| Compound | Symmetry | Method | Remark | Result |
|---|---|---|---|---|
| europium tantalum nitride EuTa4N5 | P63/mmc | r²SCAN | - | cell volume 228.6 Å³; number of atoms in the cell 20; volume per atom 11.43 Å³ |
| intermetallic LaRh3Bi2 | P21/m | r²SCAN | - | cell volume 263.0 Å³; number of formula units Z 2; volume per atom 21.92 Å³ |
| calcium scandium neptunium oxide CaScNpO6 | P-31c | r²SCAN | - | cell volume 253.3 Å³; number of formula units Z 2 |
| full-Heusler Ni2TiSn | - | r²SCAN | - | cell volume 223.2 Å³; number of formula units Z 4 |
| ThTeF2 | Pmmn | SCAN | - | cell volume (8 atoms) 154.5 Å³ |
| Sr2Pt3Si5 | Ibam | r²SCAN | - | cell volume 724.8 Å³; number of formula units Z 4 |
| intermetallic Zr3Co2IrGa3 | P-62m | r²SCAN | - | cell volume (9 atoms) 145.3 Å³ |
| manganese rhodium oxide MnRh3O8 | R-3m | rev-vdW-DF2 | - | cell volume (hexagonal axes, Z = 3) 410.0 Å³ |
| gadolinium niobium sulfide GdNbS4 | C2/c | GGA-PBEsol | - | cell volume 506.0 Å³; number of formula units Z 4; volume per atom 21.08 Å³ |
| calcium silver silicide CaAgSi3 | I4mm | r²SCAN+SOC | - | cell volume 187.0 Å³; number of formula units Z 2; volume per atom 18.70 Å³ |
| zirconium molybdenum carbide ZrMo2C2 | Immm | GGA-PBEsol | - | cell volume (10 atoms) 131.0 Å³ |
| W2Mo2Se3Te5 | P3m1 | rev-vdW-DF2 | - | cell volume 281.7 Å³; number of formula units Z 1; volume per atom 23.48 Å³ |
| intermetallic Ti2VCo3 | P4/mmm | r²SCAN | - | cell volume 77.40 Å³; number of atoms in the cell 6 |
| thallium gallium telluride TlGaTe2 | P3m1 | rVV10 | - | cell volume 279.0 Å³; number of formula units Z 2 |
| Mn2BN | P63/mmc | r²SCAN | - | cell volume (8 atoms) 71.04 Å³ |
| intermetallic IrIn3 | Pnma | r²SCAN | - | cell volume 334.4 Å³; number of formula units Z 4; volume per atom 20.90 Å³ |
| PbCd3Se3Te | Pmm2 | PET-OMAD-S (machine-learned potential) | - | cell volume 256.8 Å³; number of atoms in the cell 8; volume per atom 32.10 Å³ |
| SnGe2Si3N8 | Pm | r²SCAN | - | cell volume 167.7 Å³; number of formula units Z 1; volume per atom 11.98 Å³ |
| MgGeP2 | I-42d | r²SCAN+rVV10 | - | cell volume (Z = 4) 350.1 Å³; volume per atom 21.88 Å³ |
| intermetallic MnNi4 | C2/m | vdW-DF2 | doubtful | cell volume 117.9 Å³; number of atoms in the cell 10 |
| strontium plutonium vanadium oxide SrPuV2O8 | I-4m2 | r²SCAN | - | cell volume (Z = 2) 343.0 Å³ |
| tin tantalum sulfide SnTaS2 | P63/mmc | r²SCAN+rVV10 | - | cell volume 165.8 Å³; number of atoms in the cell 8 |
| strontium hafnium titanium oxide Sr2HfTiO6 | I4/m | SevenNet-0+D3(BJ) (machine-learned potential) | - | cell volume 256.6 Å³; number of formula units Z 2 |
| Ti4AlGeN2 | P-6m2 | r²SCAN | - | cell volume 103.1 Å³; number of atoms in the cell 8; volume per atom 12.89 Å³ |